Computed values

- CN (Pnnm, orthorhombic): HSE06 hybrid DFT theoretical largest spacing between adjacent energy levels near the Fermi level 5.358 eV, theoretical energy separation between the highest filled and lowest empty states 5.358 eV